Simulation summary

At the MACE-MPA-0 (machine-learned potential) level, Ba3SiO5 (I4/mcm) shows a volume of the unit cell (Z = 4) of 628.8 Å³.
According to DFT-PBEsol, BaHfSi3O9 (P-6c2) has a volume of the unit cell (Z = 2) of 397.3 Å³.
According to DFT (r2SCAN), ScZrNi6 (P-6m2) has a unit cell volume of 101.3 Å³ and a number of atoms in the cell of 8.
According to DFT-PBE, NbCu (R-3m) has a cell volume V (hexagonal axes) of 93.12 Å³ and a number of atoms in the cell of 6.
At the WC level, Al5PSb3As (Cm) shows a unit cell volume (20 atoms) of 524.1 Å³ and a volume per atom of 26.20 Å³.
According to r2SCAN+rVV10, KBa2SbS4 (Cm) has a volume of the conventional unit cell of 498.2 Å³ and a number of formula units Z of 2.
At the DFT (r2SCAN) level, Ru34AlO2 (P3m1) shows a conventional cell volume of 493.6 Å³ and a number of formula units Z of 1.
At the DFT (r2SCAN) level, Cd3MgZn2O6 (P31m) shows a volume of the unit cell of 167.3 Å³ and a number of formula units Z of 1.
At the PET-MAD-S 1.6 (machine-learned potential) level, ScCu2Zn (Fm-3m) shows a volume of the unit cell (16 atoms) of 229.3 Å³.
According to PBEsol+D3, sapphire (Al2O3) has a cell volume V (hexagonal axes, Z = 6) of 257.2 Å³.
According to r2SCAN+rVV10, SrAc2Te2Se (Immm) has a volume of the unit cell of 419.3 Å³, a number of atoms in the cell of 12 and a volume per atom of 34.94 Å³.
At the DFT (LDA) level, Sc6GaN7 (R-3m) shows a unit-cell volume (hexagonal axes, 42 atoms) of 447.1 Å³ and a volume per atom of 10.64 Å³.
At the DFT (r2SCAN) level, BaCaPtAs2 (C2/m) shows a conventional cell volume of 513.6 Å³, a number of atoms in the cell of 20 and a volume per atom of 25.68 Å³.
According to DFT-PBE, Ge2Sn2SeTe3 (P4/mmm) has a volume of the unit cell of 231.5 Å³ and a number of atoms in the cell of 8.
At the r2SCAN+rVV10 level, K2LiCrI6 (C2/m) shows a unit cell volume (20 atoms) of 688.8 Å³.
According to DFT-PBEsol, SiGe3C (Imm2) has a cell volume V (Z = 4) of 345.9 Å³ and a volume per atom of 17.29 Å³.
At the DFT-PBEsol level, InGa3P3Sb (P3m1) shows a conventional cell volume of 187.5 Å³ and a number of formula units Z of 1.
According to DFT-PBEsol, Tl2CdGeS4 (I-42m) has a unit cell volume of 383.2 Å³ and a number of atoms in the cell of 16.
According to DFT (r2SCAN), PuSi2 (Cmmm) has a unit cell volume (6 atoms) of 111.6 Å³.
According to DFT (r2SCAN), Li2Ba2Mg2Al2GeSiN8 (P1) has a cell volume (36 atoms) of 447.8 Å³.
According to rev-vdW-DF2, TiZr2S3Se3 (P3m1) has a volume of the unit cell (9 atoms) of 203.4 Å³.
According to DFT (r2SCAN), Fe7Ir (Im-3m) has a cell volume V (Z = 2) of 195.7 Å³.
According to DFT (r2SCAN), RaBaPt2P2 (P2_1) has a cell volume V (12 atoms) of 309.6 Å³.
At the PET-OMat-S (machine-learned potential) level, Be3HgS4 (Cmmm) shows a volume of the conventional unit cell (Z = 2) of 238.4 Å³ and a volume per atom of 14.90 Å³.